First-principles data

compound	space group	theory	result
violarite (Ni2FeS4)	-	DFT-PBE	volume of the unit cell 833.9 Å³; number of formula units Z 8
SiSn	I-4m2, #119	PET-OMAD-S (machine-learned potential)	volume of the unit cell 84.37 Å³; number of formula units Z 2; volume per atom 21.09 Å³